According to r2SCAN+rVV10, triclinic C₆H₅BKN₃ (P1̄) has a K0 of 10 GPa.

At the r2SCAN level, Ti5Pt2C3 (R-3m) shows a K0 of 217 GPa.

According to r2SCAN+rVV10, AlVTe2O8 (P21/c) has a K0 of 55 GPa.

At the r2SCAN level, SrAcIn2 (Fm-3m) shows a K0 of 38 GPa.

At the r2SCAN+rVV10 level, triclinic Ag₄Hg₃Sn₂Se₉ (silver mercury tin selenide) (P1) shows a K0 of 35 GPa.

At the r2SCAN+rVV10 level, triclinic C₂₀H₁₄F₄I₂N₄O₂ (P1̄) shows a K0 of 14 GPa.

According to PET-OMat-S (machine-learned potential), tetragonal LuCuCoP₂ (lutetium copper cobalt phosphide) (I4̄m2) has a K0 of 143 GPa.

At the r2SCAN level, tetragonal intermetallic YZr₂Zn₃ (P4/mmm) shows a K0 of 94 GPa.

According to r2SCAN, Pd3Se8 (R-3) has a K0 of 62 GPa.

According to r2SCAN, orthorhombic intermetallic Pd₃Zn₂ (Cmmm) has a K0 of 162 GPa.

At the r2SCAN level, monoclinic Yb₂Na₂B₂TeO₁₀ (P2₁/c) shows a K0 of 111 GPa.

At the r2SCAN level, orthorhombic Sc₅TeSe₄ (Immm) shows a K0 of 83 GPa.

According to r2SCAN, trigonal PbCd₂Cl₆ (lead cadmium chloride) (P3̄1m) has a K0 of 38 GPa.

At the PET-OMat-S (machine-learned potential) level, Pd2Te2SeS (Pm) shows a K0 of 53 GPa.

At the r2SCAN level, orthorhombic Mg₂GeO₄ (Fddd) shows a K0 of 121 GPa. When Mg2GeO4 (phase not stated) is measured, the bulk modulus is 179 GPa.

At the r2SCAN level, cubic intermetallic NbVMn₄ (F4̄3m) shows a K0 of 98 GPa.